We ran r²SCAN+rVV10 shifted to the HSE06 gap on zircosulfate (Zr(SO4)2·4H2O) and found that its refractive index na at 589 nm is 1.64, its refractive index along the b axis at 589 nm is 1.69 and its refractive index for 589 nm light polarised parallel to the c-axis is 1.69. In experiments on it, the refractive index is 1.646 (zircosulfate, orthorhombic, at 589 nm).

We ran r²SCAN+rVV10 shifted to the HSE06 gap on Cd2Cl9Cs3Pb (space group P-3m1) and found that its ordinary refractive index at 589 nm is 1.88 and its refractive index for 589 nm light polarised parallel to the c-axis is 1.89.

We ran r²SCAN+U shifted to the HSE06 gap on Cl8CrNa6 (space group I4/mmm) and found that its ordinary refractive index at 589 nm is 1.60 and its refractive index for 589 nm light polarised parallel to the c-axis is 1.59.

When BaYb(CN2)Cl2 (space group Cm) is calculated with r²SCAN shifted to the HSE06 gap, the refractive index along the b axis at 589 nm is 1.83, the principal refractive index at 589 nm (axis inclined 28° to c) is 1.86 and the refractive index n at 20° from [100] (λ = 589 nm) is 2.06.

We ran r²SCAN shifted to the HSE06 gap on BaCaO8Tc2 (space group P-3m1) and found that its ordinary refractive index at 589 nm is 1.08 and its refractive index for 589 nm light polarised parallel to the c-axis is 2.00.

When KLu(SeO4)2 (space group R-3) is calculated with r²SCAN shifted to the HSE06 gap, the ordinary refractive index at 589 nm is 1.70 and the refractive index for 589 nm light polarised parallel to the c-axis is 1.72.

When Tl2OsO2F4 (space group C2/m) is calculated with r²SCAN shifted to the HSE06 gap, the principal refractive index at 589 nm (axis inclined 37° to c) is 1.86, the refractive index along the b axis at 589 nm is 1.94 and the refractive index n at 39° from [100] (λ = 589 nm) is 2.40.

We ran r²SCAN shifted to the HSE06 gap on CuSnIrS4 (space group Imma) and found that its refractive index na at 589 nm is 3.59, its refractive index along the b axis at 589 nm is 3.72 and its refractive index for 589 nm light polarised parallel to the c-axis is 3.60.

When Ag2Sc2TiS6 (space group P-31m) is calculated with r²SCAN shifted to the HSE06 gap, the ordinary refractive index at 589 nm is 4.14 and the refractive index for 589 nm light polarised parallel to the c-axis is 3.61.

When BaMgSn (space group Pnma) is calculated with r²SCAN shifted to the HSE06 gap+SOC, the refractive index na at 589 nm is 4.28, the refractive index along the b axis at 589 nm is 3.68 and the refractive index for 589 nm light polarised parallel to the c-axis is 4.05.

When O7SU3 (space group Pm) is calculated with r²SCAN+U shifted to the HSE06 gap, the refractive index along the b axis at 589 nm is 2.48, the principal refractive index at 589 nm (axis close to the bc-plane normal) is 2.59 and the principal refractive index at 589 nm (axis inclined 9° to c) is 3.40.

We ran r²SCAN+rVV10 shifted to the HSE06 gap on C4H4O2N2 (space group P2_1/c) and found that its refractive index n at 39° from [100] (λ = 589 nm) is 1.56, its refractive index along the b axis at 589 nm is 2.21 and its principal refractive index at 589 nm (axis inclined 41° to c) is 2.64.

When yttrium selenite (space group P-1) is calculated with r²SCAN shifted to the HSE06 gap, the refractive index n at 23° from [010] (λ = 589 nm) is 1.80, the refractive index n at 15° from [100] (λ = 589 nm) is 1.85 and the principal refractive index at 589 nm (axis inclined 43° to c) is 1.94.

We ran r²SCAN+U shifted to the HSE06 gap on F6NiV (space group P-1) and found that its principal refractive index at 589 nm (axis inclined 46° to c) is 1.66, its refractive index n at 34° from [100] (λ = 589 nm) is 1.67 and its principal refractive index at 589 nm (axis inclined 44° to c) is 1.69.

When C28H26N2Te2 (space group P-1) is calculated with r²SCAN+rVV10 shifted to the HSE06 gap, the refractive index n at 55° from [010] (λ = 589 nm) is 1.80, the refractive index n at 35° from [010] (λ = 589 nm) is 2.31 and the principal refractive index at 589 nm (axis inclined 34° to c) is 2.68.

When O8Pd3Zn2 (space group C2/m) is calculated with r²SCAN shifted to the HSE06 gap, the refractive index n at 3° from [100] (λ = 589 nm) is 2.78, the refractive index along the b axis at 589 nm is 2.93 and the refractive index n for 589 nm light polarised almost normal to the a–b plane is 3.06.

We ran r²SCAN+rVV10 shifted to the HSE06 gap on AgBiFr2 (space group Cmcm) and found that its refractive index na at 589 nm is 3.39, its refractive index along the b axis at 589 nm is 3.98 and its refractive index for 589 nm light polarised parallel to the c-axis is 4.26.

When Rb2LiAlBr6 (space group P-3m1) is calculated with r²SCAN+rVV10 shifted to the HSE06 gap, the ordinary refractive index at 589 nm is 1.83 and the refractive index for 589 nm light polarised parallel to the c-axis is 1.82.

We ran r²SCAN+rVV10 shifted to the HSE06 gap on silicon ditelluride (space group P2_1/c) and found that its refractive index n at 21° from [100] (λ = 589 nm) is 3.03, its refractive index along the b axis at 589 nm is 3.39 and its principal refractive index at 589 nm (axis inclined 29° to c) is 3.54.

When RuHBrCl6 (space group C2) is calculated with r²SCAN+rVV10 shifted to the HSE06 gap, the principal refractive index at 589 nm (axis inclined 21° to c) is 1.89, the refractive index n at 36° from [010] (λ = 589 nm) is 2.08 and the refractive index n at 42° from [100] (λ = 589 nm) is 2.29.

We ran r²SCAN shifted to the HSE06 gap on CuF8HgNa2 (space group P-1) and found that its refractive index n at 47° from [010] (λ = 589 nm) is 1.44, its refractive index n at 38° from [100] (λ = 589 nm) is 1.90 and its index of refraction at 589 nm along another principal axis inclined at 47° to b is 1.93.

When KPtPaS3 (space group Cmcm) is calculated with r²SCAN shifted to the HSE06 gap, the refractive index na at 589 nm is 3.25, the refractive index along the b axis at 589 nm is 2.72 and the refractive index for 589 nm light polarised parallel to the c-axis is 4.93.

When Ag8TiS6 (space group Pmn21) is calculated with r²SCAN shifted to the HSE06 gap, the refractive index na at 589 nm is 3.46, the refractive index along the b axis at 589 nm is 3.37 and the refractive index for 589 nm light polarised parallel to the c-axis is 3.60.

When F5Li3Rb2 (space group Ibam) is calculated with r²SCAN shifted to the HSE06 gap, the refractive index na at 589 nm is 1.36, the refractive index along the b axis at 589 nm is 1.37 and the refractive index for 589 nm light polarised parallel to the c-axis is 1.36.